DFT results

formula	space group	method	result
GaAlAsSb	Cm	r2SCAN	unit-cell volume 413.6 Å³; number of formula units Z 4; volume per atom 25.85 Å³
KBe₂BO₃F₂	R3̄c	SevenNet-0 (machine-learned potential)	unit-cell volume (hexagonal axes) 664.1 Å³; number of atoms in the cell 54; volume per atom 12.30 Å³